With r²SCAN+rVV10, we obtain for the (10-11) surface plane of Ba5Sb3 [P63/mcm] (terminated by half a layer of Ba, with Sb, Ba, BaSb, Ba, Sb, 2 Ba and Sb beneath) a computed surface band gap of 0.00 eV.
Calculations on conduction-band electrons in CsLaCdTe3 [Cmcm] with r²SCAN + SOC yield a Seebeck coefficient at 300 K and a carrier concentration of 1e+18 cm⁻³ of -511 uV/K, a Seebeck coefficient at 300 K and a carrier concentration of 1e+19 cm⁻³ of -316 uV/K, a Seebeck coefficient at 300 K and a carrier concentration of 1e+20 cm⁻³ of -136 uV/K and a Seebeck coefficient at 300 K and a carrier concentration of 1e+21 cm⁻³ of -36 uV/K.
With r²SCAN+rVV10, we obtain for zinc gallium telluride [I-42m] a convex hull distance ΔE_hull of 7 meV atom⁻¹, an E_coh per atom of 2.98 eV/atom, a density of 5.67 g/cm3 and a ΔEf with SOC of -0.432 eV/atom. Experimentally, ZnGa2Te4 (defect chalcopyrite (uncertain)) has a density of 5.67 g/cm³.
Calculations on NbVBr6 [Fm-3m] (pressurized to 2 GPa) with vdW-DF yield a computed bandgap of 0.0 eV.
Calculations on CrTa4NbSi6 [P2/m] with GGA-PBEsol yield an incompressibility of 148 GPa.
Calculations on amorphous Si67N17H16 at 2.361 g/cm³ with r²SCAN+rVV10 (remark: a learned potential made the glass; this method failed its lab check; its conductivities tend to be low) yield a 600 K thermal conductivity by the Allen-Feldman (AF) method of 0.770 W/mK.
Calculations on Pb4Sn2NbAsO13 [C2] with r²SCANh yield a computed minimum vertical gap between the valence and conduction bands of 2.59 eV, a density of 8.39 g/cm3 and a formation energy ΔEcp relative to the most competing phases of 36 meV atom⁻¹.
Calculations on a-Te-Sb-P (13 at.% Sb and 11 at.% P, balance Te) with r²SCAN with HSE06's shift (remark: a learned potential made the glass) yield a n at 1550 nm of 4.990.
Calculations on Ga2Al3P5 [Cm] (under uniaxial strain of -1.5% in the [100] direction) with WC yield a computed direct gap Eg,dir of 1.998 eV.
With r²SCAN+U, we obtain for NaCeTi2O6 [Pmn21] a convex hull distance ΔE_hull of 0.0 meV atom⁻¹ and a density of 5.17 g/cm3.
Calculations on GaAl5P5As [Cm] (+1% (001) biaxial strain) with r²SCAN (remark: without LO-TO splitting) yield a maximum zone-center phonon frequency (no LO-TO splitting) of 443 1/cm.
With r²SCAN, we obtain for CaWON2 [P1] (remark: signs depend on the cell's orientation) an EO coefficient r33 of -42.0 pm/V, an EO coefficient r13 of -23.3 pm/V, an EO coefficient r51 of -17.1 pm/V, an EO coefficient r23 of -13.4 pm/V, an EO coefficient r31 of 10.6 pm/V and an EO coefficient r12 of -8.92 pm/V.
With r²SCAN+rVV10, we obtain for the Al (111)/Cu (110) interface, fit 4 an interfacial work of separation of 3.23 J m-2, a shortest distance across the interface of 2.40 angstrom and a ΔΦ (Al relative to Cu) of -0.350 eV.
With r²SCAN, we obtain for CaGe(PO4)2 [C2/m] an incompressibility of 93 GPa.
With SOGGA11, we obtain for V3B4 [Immm] (+2% uniaxial strain along [100]) a density of states within about 0.2 eV of the Fermi energy of 0.473 states/eV per atom, an E_strain of 5.521 meV atom⁻¹ and a uniaxial tensile stress (negative in compression) of 10.08 GPa.
With GGA-PBEsol, we obtain for ZrOsSi [P-62m] a V/N of 16 A^3/atom.
Calculations on CsHS2O7 [P-1] with diffusion Monte Carlo on cohesion (with LDA's fixed nodes) yield a DMC cohesive energy of 4.04 eV/atom.
Calculations on VCrPd [P4/nmm] with r²SCAN yield an absolute value of eQV_zz/h at the chromium nucleus of 0.324 MHz, a Cr NQR frequency ν_NQR (highest line) of 0.162 MHz, a palladium electric field gradient (Vzz) of -8.28 ×10²¹ V/m², an EFG asymmetry parameter η at the Pd site of 0.00, an absolute value of eQV_zz/h at the palladium nucleus of 132 MHz and a Pd NQR frequency ν_NQR (highest line) of 39.6 MHz.
Calculations on lead diselenide [Pa-3] with r²SCAN+rVV10 yield a V/N of 31 A^3/atom.
Calculations on a Fe_Ir center (site 2 of 2) in Zr4MoIr3 [I4/mmm] (1-in-12 replacement) with r²SCAN+rVV10 yield a density of states within about 0.4 eV of the Fermi energy of 0.425 states/eV per atom, a spin polarization near the Fermi level of 7.44 %, a total spin moment ms of the cell of 0.928 Bohr magnetons and a maximum site-projected spin moment of 1.850 Bohr magnetons.
With r²SCAN+rVV10, we obtain for amorphous Si74B21Zr5 oxide (remark: a learned potential made the glass; the cells have voids) a harmonic cV at 100 K of 0.267 J/g·K, a harmonic cV at 150 K of 0.411 J/g·K, a harmonic cV at 200 K of 0.533 J/g·K, a harmonic cV at 250 K of 0.637 J/g·K, a harmonic cV at 300 K of 0.726 J/g·K and a harmonic cV at 400 K of 0.864 J/g·K.
With r²SCAN+U, we obtain for CrV(PO4)2F2 [P-1] a single-crystal elastic constant C24 of -27.7 GPa, a single-crystal elastic constant C25 of -9.6 GPa, a single-crystal elastic constant C26 of 18.6 GPa, a single-crystal elastic constant C34 of -4.4 GPa, a single-crystal elastic constant C35 of 22.2 GPa and a single-crystal elastic constant C36 of 11.7 GPa.
With r²SCAN + SOC, we obtain for conduction-band electrons in Ag2BeSiS4 [I-4] a maximum S²σ/τ at 300 K of 4.1 ×10¹⁰ W/(m K² s), a maximum S²σ/τ at 600 K of 19 ×10¹⁰ W/(m K² s) and a maximum S²σ/τ at 900 K of 43 ×10¹⁰ W/(m K² s).
Calculations on MgNi2Sn [P63/mmc] with r²SCAN yield a N_3d(EF) of Ni in states/(eV·Ni atom) of 0.63, a N_5s(EF) of Sn in states/(eV·Sn atom) of 0.054 and a N_5p(EF) of Sn in states/(eV·Sn atom) of 0.50.
Calculations on Rb4Np3PuS8 [R-3m] with r²SCAN+rVV10 yield a Rb 4p electron count per atom (filled states) of 6.0, a rubidium 4p band centre (filled states only, valence band top at zero) of -11.80 eV, a Np 6d electron count per atom (filled states) of 1.9, a Np 5f electron count per atom (filled states) of 4.2, a neptunium 5f band centre (filled states only, valence band top at zero) of -0.52 eV and a Pu 6d electron count per atom (filled states) of 2.0.
With r²SCAN+U, we obtain for RbMnCr2O8 [P-1] an electron effective mass in a direction tilted 9 degrees from the a axis of 5.6 m_0, an electron effective mass at 18° from the normal to the ac plane of 16 m_0 and a me* at 19° from c of 36 m_0.
Calculations on Sr3Y3ScSe8 [R-3m] with r²SCAN+rVV10 yield a shortest Sc–Se distance of 2.79 angstrom, a shortest Y–Se distance of 2.87 angstrom and a shortest Sr–Se distance of 3.03 angstrom.
With HSE06 + SOC, we obtain for conduction-band electrons in Sr2OI2 [Ibam] a Seebeck coefficient at 300 K and a carrier concentration of 1e+18 cm⁻³ of -412 uV/K, a Seebeck coefficient at 300 K and a carrier concentration of 1e+19 cm⁻³ of -220 uV/K and a Seebeck coefficient at 300 K and a carrier concentration of 1e+20 cm⁻³ of -82 uV/K.
Calculations on magnesium aluminium oxide [P3m1] with r²SCAN yield a Pugh ratio (K/G) of 1.83, a longitudinal acoustic velocity of 9.81 km s⁻¹, a shear sound velocity of 5.52 km s⁻¹, a Debye-averaged speed of sound of 6.14 km s⁻¹, a TD of 865 K and a glass limit of κ_lat of 2.6 W/mK. In the lab, MgAl2O4 (Fd-3m) shows a Debye temperature of 862 K (300 K, from elastic constants). In the lab, MgAl2O4 (spinel, Fd-3m) shows a longitudinal speed of sound of 9.93 km/s (isotropic polycrystalline average) and a transverse speed of sound of 5.65 km/s (isotropic polycrystalline average).
With HSE, we obtain for a (101) film of Zr3Fe2Au (about 9 Å thick (on the ordered crystal's own axes), with Mn for the outermost Fe) a density of states within about 0.2 eV of the Fermi energy of 0.581 states/eV per atom, a spin polarization near the Fermi level of 8.10 % and a maximum site-projected spin moment of 4.273 Bohr magnetons.
With r²SCAN, we obtain for Pd3InSn2 [P21/m] an indium electric field gradient (Vzz) of 8.82 ×10²¹ V/m², an EFG asymmetry parameter η at the In site of 0.21, an absolute value of eQV_zz/h at the indium nucleus of 165 MHz and an In NQR frequency ν_NQR (highest line) of 27.4 MHz.
With r²SCAN+rVV10, we obtain for the CdZnTe2 (112) [zincblende (110)]/LiB3O5 (100) interface an interfacial work of separation of 0.211 J m-2, a shortest distance across the interface of 1.97 angstrom and a potential step due to the interface dipole of 0.859 eV.